Pb6O (lead oxide) (P-31c) was studied in MACE-MPA-0 (machine-learned potential), where its energy of formation equals -0.2 eV per atom.

PtBrCl (Pmn21) was studied in r2SCAN+rVV10, where its energy of formation equals -0.4 eV per atom.

Within r2SCAN+rVV10, K5Bi4 (C2/m) is found to have an energy of formation of -0.5 eV per atom.

SrAcNI2 (C2/m) was studied in r2SCAN+rVV10, where its energy of formation equals -1.7 eV per atom.

IrTeBr (P-3m1) was studied in r2SCAN+rVV10, where its energy of formation equals -0.3 eV per atom.

When CaCO3 (Pnma) is measured, the formation enthalpy is -1207.8 kJ/mol, or -2.5036 eV/atom (aragonite, 298.15 K). calcium carbonate (Pnma) was studied in r2SCAN, where its energy of formation equals -2.4 eV per atom.

Sr4Al6WO16 (I-4) was studied in r2SCAN, where its energy of formation equals -3.2 eV per atom.

Within r2SCAN, intermetallic RbAu4 (Cmcm) is found to have an energy of formation of -0.2 eV per atom.

Within HSE06, NaBeAlP2 (sodium beryllium aluminum phosphide) (P21/m) is found to have an energy of formation of -0.6 eV per atom.

Within LDA, Ge2SiN4 (R3m) is found to have an energy of formation of -0.7 eV per atom.

BaOs2P2 (barium osmium phosphide) (I4/mmm) was studied in r2SCAN, where its energy of formation equals -0.8 eV per atom.

K3TaO4 (Pmn21) was studied in r2SCAN, where its energy of formation equals -2.4 eV per atom.